{"compound": "perovskite CaCrO3", "system": "(001) slab, 10.5 Å thin film", "method": "MACE-MPA-0 (machine-learned potential)", "remark": "not the ground state", "surface energy [J/m²]": 0.8}
{"compound": "Mn3Co4Al", "space_group": "I4/mmm", "system": "(001) surface", "method": "r²SCAN", "surface energy [J/m²]": 2.2}
{"compound": "SrNiSi3", "space_group": "I4mm", "system": "(100) slab, 10.4 Å thin film", "method": "HSE06", "remark": "doubtful: it includes the strain energy of another functional's geometry", "surface energy [J/m²]": 0.9}
{"compound": "SrSbSe2F", "space_group": "P4/nmm", "system": "(111) slab, outermost layer Sr, subsurface Se", "method": "r2SCAN+rVV10", "surface energy [J/m²]": 0.5}
{"compound": "zinc-blende cadmium monoxide", "system": "(100) slab, outermost layer a half layer of Cd, subsurface O", "measured": "CdO (Fm-3m): mean surface energy 0.5 J/m² (rough surface enthalpy from heat of dissolution of powder, heat of solution calorimetry)", "method": "r²SCAN", "surface energy [J/m²]": 1.4}
{"compound": "Ba2Hf3O8", "space_group": "C2/m", "system": "(100) slab, outermost layer Ba, subsurface 4 O", "method": "r²SCAN", "surface energy [J/m²]": 0.7}
{"compound": "ordered CdSe0.75S0.25", "space_group": "Pmn2_1", "system": "(110) slab", "method": "r2SCAN+rVV10", "surface energy [J/m²]": 0.5}
{"compound": "CaPd4P3", "space_group": "Pnma", "system": "(010) slab", "method": "r²SCAN", "surface energy [J/m²]": 0.8}
{"compound": "ZnSb2", "space_group": "P2_1/c", "system": "(100) slab", "method": "r2SCAN+rVV10", "surface energy [J/m²]": 0.4}
{"compound": "BaAg2", "space_group": "P6/mmm", "system": "(10-12) slab", "method": "r²SCAN", "surface energy [J/m²]": 0.6}
{"compound": "orthorhombic ZnSnN2", "space_group": "Pna21", "system": "(120) surface", "method": "r²SCAN", "surface energy [J/m²]": 1.6}
{"compound": "TaNiAl2", "space_group": "P4/mmm", "system": "(110) slab, 6.0 Å thin film", "method": "PBEsol", "surface energy [J/m²]": 2.1}
{"compound": "Ag2CuPS4", "space_group": "Pmn2_1", "system": "(010) slab", "method": "r²SCAN", "surface energy [J/m²]": 0.2}
{"compound": "CsInBr3", "space_group": "R-3", "system": "(10-10) surface, 9.4 Å film", "method": "LDA", "remark": "doubtful: it includes the strain energy of another functional's geometry", "surface energy [J/m²]": 0.2}
{"compound": "PoSe3", "space_group": "P-3m1", "system": "(0001) slab", "method": "r2SCAN+rVV10", "surface energy [J/m²]": 0.2}
{"compound": "Zr6CuPb2", "space_group": "P-62m", "system": "(11-20) slab", "method": "r²SCAN", "surface energy [J/m²]": 1.5}